[r²SCAN] Ba₂Cu₂NpS₅ (space group #12): neptunium 5f band centre (filled states only, valence band top at zero) = -1.05 eV, sulfur 3p occupation number per atom = 5.0, sulfur 3p band centre (filled states only, valence band top at zero) = -2.99 eV
[MACE-MPA-0 (machine-learned potential)] TiNb₂Ru₅Al₂ (space group #123): lowest ω_opt(Γ) (< 0 if imaginary) = 63.63 1/cm
[r²SCAN+U shifted to the HSE06 gap] Sr2LaWO6 (space group C2/m): refractive index at 589 nm in a direction 9° from the a axis = 2.16, refractive index at 589 nm for light polarized at 13° to b = 2.23, refractive index n for 589 nm light polarised at 30° to the c axis = 2.26
[r²SCAN] In₃GaAs₂Sb₂ (space group #6): electronic DOS in a window of about ±0.2 eV centered on the Fermi energy = 0.050 states/eV per atom
[HSE06 + spin-orbit coupling] NbSe₂Br₂ (space group #12), conduction electrons: 600 K Seebeck coefficient when doped to 1e+18 carriers per cubic centimeter = -736 μV/K, 600 K Seebeck coefficient when doped to 1e+19 carriers per cubic centimeter = -537 μV/K, 600 K Seebeck coefficient when doped to 1e+20 carriers per cubic centimeter = -338 μV/K, 600 K Seebeck coefficient when doped to 1e+21 carriers per cubic centimeter = -138 μV/K
[r²SCAN] SrNiCu₂ (space group #160): lattice parameter a = 4.131 Å, cell length c = 15.47 Å
[r²SCAN with HSE06 band edges] monoclinic Sr₂ScSbO₆, V_Sb center (remark: further charges may be stable): (3+/-) defect level above the top of the valence band = 1.79 eV, (3+/-) defect level below the bottom of the conduction band = 3.92 eV, (-/4-) defect level above the top of the valence band = 2.15 eV, (-/4-) defect level below the bottom of the conduction band = 3.56 eV, (4-/5-) defect level above the top of the valence band = 2.34 eV, (4-/5-) defect level below the bottom of the conduction band = 3.37 eV
[PET-OMat-S (machine-learned potential)] SrScCuTe₃ (space group #11): bulk modulus B = 37 GPa
[r²SCAN] amorphous Co83Zr10Ta7 (remark: a learned potential made the glass; some cells are partly ordered): mass density ρ_m = 9.42 g cm⁻³
[r²SCAN+U] Bi2ZnCrO6 (space group P1): chromium 3d occupation number per atom = 3.9, chromium 3d band centre (filled states only, valence band top at zero) = -3.29 eV, oxygen 2p occupation number per atom = 5.0, oxygen 2p band centre (filled states only, valence band top at zero) = -3.31 eV
[N12] Fe₄ZnGa (space group #12), uud spin arrangement: net spin moment = 0.54 Bohr magnetons per atom
[r²SCAN] Ta₇Nb₅ (space group #65) (remark: metallic, and in good metals electrons carry most of the heat): Pugh ratio (K/G) = 4.37, speed of sound (longitudinal) = 4.33 km/s, speed of sound (transverse waves) = 1.81 km/s, average elastic wave velocity v_m = 2.05 km/s, Debye temp. = 233 K, lower limit of lattice thermal conductivity = 0.64 W/mK
[Boltzmann equation in r²SCAN+rVV10] KZnP (space group #194), temperature: 300: directionally averaged lattice thermal conductivity κ_L at 300 K from the r2SCAN phonon BTE = 6.96 W/mK, lattice thermal conductivity along the least conductive direction at 300 K (dispersion-corrected r2SCAN) = 3.01 W/mK, κ_L,max/κ_L,min (r2SCAN+vdW, 300 K) = 3, r2SCAN+vdW average phonon linewidth-to-frequency ratio at 300 K = 0.9 %, ratio of coherence conductivity κ_c to total lattice thermal conductivity κ_L at 300 K (BTE with the r2SCAN functional) = 1.00 %
[r²SCAN] ZnPdScO₄ (space group #15), calculated at 300 K: cubic anharmonic force as a percentage of the harmonic force at classical thermal displacements = 18, % of heat-carrying phonon scattering from 4ph processes = 5, Wigner coherence term as a percentage of total κ_L = 2
[r²SCAN+rVV10] InAlF6 (space group C2/m): 46 component of the elastic stiffness tensor in Voigt notation = 6.1 GPa
[G0W0 with spin-orbit coupling] CdIn₃AsTe₄ (space group #1): calculated electronic band gap = 1.30 eV